DFT-r2SCAN gives Fe3Ni2 (Immm) a density of 8.29 g/cm³.

a learned potential gives amorphous germanium-arsenic-selenium-sulfur (11 at.% Ge, 19 at.% As, 19.6 at.% Se and 50.4 at.% S) a density of 3.022 g/cm³, a number density of 33.793 atoms/nm³ and a mean coordination of 2.411.

r2SCAN+rVV10 predicts that a-(Hf0.84Si0.16)O2 (remark: a learned potential made the glass) has a density of 8.152 g/cm³, a Young's modulus of 126.073 GPa, a mean coordination of the cations of 5.850, a mean bond length of 2.047 Å and a formation energy of -3.589 eV/atom.

r2SCAN+rVV10 gives amorphous antimony-tellurium-selenium-sulfur (16 at.% Sb, 5 at.% Te, 49 at.% Se and 30 at.% S) a density of 4.118 g/cm³, a Young's modulus of 14.539 GPa and a mean bond length of 2.436 Å.

DFT-r2SCAN predicts that Co18Ni8Sn (Im-3m) has a density of 8.98 g/cm³, an energy above competing phases of 96 meV/atom, a cohesive energy of 4.59 eV/atom and a states at Fermi level of 0.91 per eV per atom.

r2SCAN+rVV10 predicts that CuCoAuSe3 (P21/c) has a density of 8.86 g/cm³, an energy above competing phases of 65 meV/atom, a cohesive energy of 3.70 eV/atom and a states at Fermi level of 0.27 per eV per atom.

r2SCAN+rVV10 predicts that amorphous Ge20Sb7S50Te23 (remark: a learned potential made the glass) has a density of 3.761 g/cm³, a Young's modulus of 15.8 GPa, a mean coordination of 2.49, a mean bond length of 2.388 Å and a formation energy of -0.174 eV/atom.

a learned potential predicts that amorphous gallium-germanium-selenium-sulfur (9 at.% Ga, 24 at.% Ge, 6.7 at.% Se and 60.3 at.% S) has a density of 2.833 g/cm³, a number density of 35.300 atoms/nm³ and a mean coordination of 2.699.